Computed values

Within r²SCAN, the (F_N–Mn_Ga) defect complex in alpha-GaN is found to have a metastable (0/-) defect level above the top of the valence band of 2.35 eV. A F_O center in α-BeO was studied in HSE06 (remark: some electrons of F_O(-3) may be the host's own), where its metastable (2-/3-) defect level above the top of the valence band equals 8.40 eV and its metastable (2-/3-) defect level below the bottom of the conduction band equals 1.18 eV. Within HSE06, the (Si_Al–Zr_Al) defect complex in alpha-Al2O3 is found to have a metastable (-/2-) defect level above the top of the valence band of 7.34 eV and a metastable (-/2-) defect level below the bottom of the conduction band of 0.76 eV. Within HSE06, the (Ga_Hf–Ga_Hf) defect complex in ZrHfO4 (Pc) (alloy in an ordered configuration) (remark: some electrons of Ga_Hf–Ga_Hf(-4) may be the host's own) is found to have a metastable (3-/4-) defect level above the top of the valence band of 5.04 eV and a metastable (3-/4-) defect level below the bottom of the conduction band of 0.55 eV. N on O's site in rutile SnO2 (P42/mnm) was studied in r²SCAN, where its metastable (3+/2+) defect level above the top of the valence band equals -0.14 eV, its metastable (2+/+) defect level above the top of the valence band equals -0.22 eV and its metastable (+/0) defect level above the top of the valence band equals -0.42 eV. The (C_O–Zr_In) defect complex in bixbyite In2O3 was studied in r²SCAN, where its metastable (4+/3+) defect level above the top of the valence band equals 1.07 eV and its metastable (+/0) defect level above the top of the valence band equals 1.54 eV. Within HSE06, Lu on Hf's site next to S on O's site in monoclinic HfO2 (P21/c) (remark: a level of Lu_Hf–S_O may be missing) is found to have a metastable (4+/3+) defect level above the top of the valence band of 0.52 eV, a metastable (4+/3+) defect level below the bottom of the conduction band of 5.17 eV, a metastable (3+/2+) defect level above the top of the valence band of 2.17 eV, a metastable (3+/2+) defect level below the bottom of the conduction band of 3.52 eV, a metastable (2+/+) defect level above the top of the valence band of 1.23 eV and a metastable (2+/+) defect level below the bottom of the conduction band of 4.45 eV. Within r²SCAN, a Si_i center in diamond cubic Si (Fd-3m) is found to have a metastable (2+/+) defect level above the top of the valence band of 0.42 eV and a metastable (+/0) defect level above the top of the valence band of 0.46 eV. Within HSE06, the (F_O–S_O) defect complex in monoclinic Ga2O3 (remark: the host may rearrange around F_O–S_O(+5); F_O–S_O(+5) may not be converged) is found to have a metastable (5+/4+) defect level above the top of the valence band of 1.57 eV and a metastable (5+/4+) defect level below the bottom of the conduction band of 2.61 eV. The (Na_Cd–V_Te) defect complex in sphalerite-type CdTe was studied in r²SCAN, where its metastable (0/-) defect level above the top of the valence band equals 0.50 eV. The (N_O–V_O) defect complex in anatase (TiO2) was studied in r²SCAN (remark: a level of N_O–v_O may be missing), where its metastable (6+/5+) defect level above the top of the valence band equals 1.40 eV, its metastable (5+/4+) defect level above the top of the valence band equals 1.17 eV, its metastable (4+/3+) defect level above the top of the valence band equals 1.48 eV and its metastable (3+/2+) defect level above the top of the valence band equals 0.82 eV. Within r²SCAN, the (Mg_Cu–Na_Cu) defect complex in cuprite (Cu2O) (remark: the host may rearrange around Mg_Cu–Na_Cu(0)) is found to have a metastable (+/0) defect level above the top of the valence band of 0.62 eV. The (Y_La–V_O) defect complex in hexagonal La2O3 was studied in HSE06, where its metastable (0/-) defect level above the top of the valence band equals 5.08 eV, its metastable (0/-) defect level below the bottom of the conduction band equals 0.23 eV, its metastable (-/2-) defect level above the top of the valence band equals 5.09 eV and its metastable (-/2-) defect level below the bottom of the conduction band equals 0.22 eV. Within HSE06, the (Ga_Zn–V_Zn) defect complex in ZnGaInO4 (P2/m) (alloy in an ordered configuration) is found to have a metastable (+/0) defect level above the top of the valence band of 0.98 eV, a metastable (+/0) defect level below the bottom of the conduction band of 2.00 eV, a metastable (0/-) defect level above the top of the valence band of 0.82 eV and a metastable (0/-) defect level below the bottom of the conduction band of 2.16 eV. Within HSE06, the (Be_Si–F_i) defect complex in 4H-SiC (remark: Be_Si–F_i can rearrange into a lower defect) is found to have a metastable (2-/3-) defect level above the top of the valence band of 2.38 eV and a metastable (2-/3-) defect level below the bottom of the conduction band of 0.76 eV. Within HSE06, C on N's site next to P on Si's site in beta-Si3N4 (P63/m) (remark: some electrons of C_N–P_Si(-4) may be the host's own; C_N–P_Si(-4) may not be converged) is found to have a metastable (3-/4-) defect level above the top of the valence band of 5.30 eV and a metastable (3-/4-) defect level below the bottom of the conduction band of 0.48 eV. The (V_Zn–V_Zn) defect complex in zinc-blende ZnSe (F-43m) was studied in r²SCAN (remark: v_Zn–v_Zn can rearrange into a lower defect), where its metastable (-/2-) defect level above the top of the valence band equals 0.50 eV. The (N_O–V_Zn) defect complex in wurtzite ZnO was studied in HSE06 (remark: N_O–v_Zn(+3) can rearrange into a lower defect; N_O–v_Zn can rearrange into a lower defect), where its metastable (3+/2+) defect level above the top of the valence band equals 1.33 eV and its metastable (3+/2+) defect level below the bottom of the conduction band equals 1.20 eV. The (S_O–F_i) defect complex in α-quartz SiO2 was studied in HSE06, where its metastable (2+/+) defect level above the top of the valence band equals 0.10 eV and its metastable (2+/+) defect level below the bottom of the conduction band equals 7.68 eV. Within HSE06, the (C_B–V_N) defect complex in c-BN (remark: C_B–v_N can rearrange into a lower defect) is found to have a metastable (0/-) defect level above the top of the valence band of 4.91 eV and a metastable (0/-) defect level below the bottom of the conduction band of 0.88 eV.